Computed values

| Crystal | Symmetry | Case | Method | Remark | Result | experiment |
|---|---|---|---|---|---|---|
| changchengite (BiIrS) | - | - | r²SCAN | signs depend on the cell's orientation | piezoelectric coefficient d14 -0.6 pC/N | - |
| Na2Li2MgZnTe4 | Cm | +3.6% uniaxial strain along [010] | r²SCAN | - | effective mass of electrons 0.20 m₀ | - |
| PbCd5S2Se4 | Cm | - | DFT-LDA | - | theoretical largest Eg near the Fermi energy 0.580 eV; theoretical energy gap between occupied and unoccupied states 0.580 eV | - |
| AuAsO4 | C2/c | holes | r2SCAN with spin–orbit coupling | - | peak thermoelectric power factor per relaxation time at 300 K 17 ×10¹⁰ W/(m K² s); peak thermoelectric power factor per relaxation time at 600 K 20 ×10¹⁰ W/(m K² s); peak thermoelectric power factor per relaxation time at 900 K 19 ×10¹⁰ W/(m K² s) | - |
| Pt2IrS6 (platinum iridium sulfide) | C2/m | - | r2SCAN+rVV10 | - | ρλ along the worst axis 76.9 ×10⁻¹⁶ Ω m² | - |
| Cs2AgCl3 (cesium silver chloride) | Pnma | - | r2SCAN+rVV10 | - | average Bader volume per Cs atom 37.3 Å³; average Bader volume per Ag atom 22.9 Å³; average Bader volume per Cl atom 33.6 Å³ | - |
| Sc5Se5S2 | C2/m | - | r²SCAN | - | unscreened Drude plasma frequency ħω_p 1.90 eV; lowest of the three principal unscreened plasma energies 0.95 eV; lowest volume plasmon energy Ep 18.87 eV; solar absorptance at zero transmittance 72 %; daylight transmission at 10 nm thickness 68 %; hyperbolic bandwidth 0.09 eV | - |
| Gd2Ti2O7 | Fd-3m | - | GGA-PBEsol | has imaginary modes | ion-clamped dielectric constant 6.24; n 2.50; Δn 0.000; R (below Eg) 0.183; electronic contribution to the polarizability 19.7 Å³ per formula unit; max. polar LO freq. 687 cm⁻¹ | Gd2Ti2O7 (Fd-3m): refractive index = 2.34 (film, approximate) |